Calculated properties

InGa5Bi6 (space group P3m1)
functional: BEEF-vdW
unit cell volume (Z = 1): 429.9 Å³

CdZnSe2 (space group R3m)
functional: DFT (r2SCAN)
cell volume V (hexagonal axes): 308.6 Å³
number of atoms in the cell: 12

CaCu2Si2 (space group I4/mmm)
functional: DFT (PBEsol)
unit cell volume: 158.5 Å³
number of atoms in the cell: 10

maricite-type sodium cobalt phosphate
functional: r2SCAN+U
unit cell volume (28 atoms): 301.6 Å³
volume per atom: 10.77 Å³